compound	symmetry	method	remark	result
kalsilite (AlKSiO4)	P6_3	HSE06	-	total magnetic moment per formula unit 0.00 μB
Ti2IrIn	I4/mmm	r²SCAN	the magnetic order is undecided	net magnetic moment 0.00 μB per formula unit
Ti7Ge	Pnma	r²SCAN	the magnetic order is undecided	magnetic moment 0.65 μB per formula unit
Ag2CdSiSe2S2	C2	r²SCAN	-	magnetic moment 0.00 μB per formula unit
OsCoY2O7	Imma	PBE+U	another spin order may be lower	total magnetic moment 1.01 μB per formula unit
In8CdBi8Sr7Ba8O48	P1	HSE06	-	magnetic moment 0.00 μB per formula unit
dicadmium stannate (Cd2SnO4)	R-3	r²SCAN	-	total spin moment per formula unit 0.00 μB
tricalcium tellurate (Ca3TeO6)	R3	r²SCAN	-	total magnetic moment per formula unit 0.00 μB
WZr3N6	Iba2	r²SCAN	-	total magnetic moment per formula unit 0.00 μB
MnCuP2Se6	P1	r²SCAN+rVV10	-	net magnetic moment 4.0 μB per formula unit
Bi2Ge2S5	P-3m1	r²SCAN+rVV10	-	net moment per formula unit 0.00 μB
NaNdSe2	R-3m	PBEsol+SOC	other calculations of this phase find no net moment	magnetic moment per formula unit 2.96 μB
AlSiTe	R-3m	r²SCAN	-	magnetic moment per formula unit 0.00 μB
Fe2NaK3O8	P-3m1	r²SCAN+U	-	magnetic moment 0.00 μB/formula unit
half-Heusler PdMgSb	-	r²SCAN	-	magnetic moment per formula unit 0.00 μB
Cu8Ba3KS8	Pm	r²SCAN	-	net magnetic moment 0.00 μB/formula unit